tetragonal Y$_{2}$Pd$_{5}$Ge$_{2}$ (P4/mmm) | r²SCAN+SOC | atomic volume 17.7 Å³ per atom